{"compound": "rhombohedral MoV2TiSe6", "space_group": "R3, rhombohedral", "method": "DFT (r2SCAN)", "remark": "doubtful; another spin order may be lower", "total magnetic moment [μB/formula unit]": 2.12}
{"compound": "orthorhombic Pd2RhV", "space_group": "Cmcm, orthorhombic", "method": "DFT (r2SCAN)", "magnetic moment per formula unit [μB]": 0.2}
{"compound": "Na2Au2In", "space_group": "P-3m1", "method": "DFT (r2SCAN)", "magnetic moment [μB/formula unit]": 0.00}
{"compound": "monoclinic V3S4", "space_group": "C2/m, monoclinic", "method": "DFT (r2SCAN)", "remark": "other calculations of this phase find no net moment", "net moment [μB/formula unit]": 2.00}
{"compound": "Yb2GdIn3", "space_group": "P-3m1", "method": "HSE03", "remark": "another spin order may be lower", "magnetic moment per formula unit [μB]": 7.27}
{"compound": "orthorhombic Hf7Ge3O20", "space_group": "Pban, orthorhombic", "method": "DFT (r2SCAN)", "total magnetic moment per formula unit [μB]": 0.00}
{"compound": "hexagonal In3Zr6C4", "space_group": "P6_3/mmc, hexagonal", "method": "DFT (r2SCAN)", "net magnetic moment [μB/formula unit]": 0.00}
{"compound": "trigonal GaCd2Te2Br3", "space_group": "P3m1, trigonal", "method": "DFT (r2SCAN)", "total spin moment [μB/formula unit]": 0.00}
{"compound": "orthorhombic GaTi3N", "space_group": "Cmcm, orthorhombic", "method": "DFT (r2SCAN)", "magnetic moment [μB per formula unit]": 0.00}
{"compound": "La4Cu6MnS10", "space_group": "P-1", "method": "r2SCANh", "remark": "in its own antiferromagnetic order", "total magnetic moment [μB/formula unit]": 0.00}
{"compound": "cubic MoK3I6", "space_group": "Fm-3m, cubic", "method": "LAK", "remark": "another spin order may be lower", "net moment per formula unit [μB]": 3.0}
{"compound": "cubic CoCr3", "space_group": "Pm-3n, cubic", "method": "DFT (LDA)", "magnetic moment per formula unit [μB]": 0.49}